Q: What does r2SCAN+rVV10 give for CsGaSn2S6 (space group P1) (remark: the crystal is unstable)?
A: The energy release (−ΔE) on reactive uptake of O2 is 4.52 eV per molecule.

Task: estimate the r²SCAN result for Rb2(N3)Br (space group R-3m).
Answer: highest Γ-point phonon frequency without LO–TO splitting 2144 1/cm, absolute Raman efficiency of the dominant line in the 120–400 cm⁻¹ window 0.0 10⁻⁹ per cm and steradian and total Raman dS/dΩ (non-LO modes, 120–400 cm⁻¹) 0.0 10⁻⁹ per cm and steradian